| compound | symmetry | theory | result |
|---|---|---|---|
| Y2SnGe2 | #127 | r2SCAN | energy above hull 27 meV/atom; cohesive energy 4.63 eV/atom; states at Fermi level 0.38 per eV per atom; unenhanced Sommerfeld coefficient 4.50 mJ/(mol K²); density 6.31 g/cm³; formation energy with spin-orbit coupling -0.773 eV/atom |
| Rb2PdCl3F | Amm2 | r2SCAN, harmonic | ratio of the lowest phonon gap's upper edge to its lower (1 if there is no gap) by r2SCAN 1.27; zero-point energy by r2SCAN 28.2 meV per atom; vibrational entropy at 298 K by r2SCAN 278.6 J/(mol K) |